DFT results

| Formula | Space group | Case | Theory | Force from third-order IFCs as % of that from second-order IFCs at classical thermal displacements | 100 × τ_4ph⁻¹/τ_total⁻¹ for heat-carrying modes | Tunnelling contribution as a percentage of thermal conductivity |
|---|---|---|---|---|---|---|
| monoclinic LiRhS4 | P21/c | at a temperature of 600 K | r2SCAN meta-GGA | 21 | 9 | 3 |
| orthorhombic BaIn2Se2S2 | Cccm | at a temperature of 600 K | r2SCAN+rVV10 | 28 | 16 | 9 |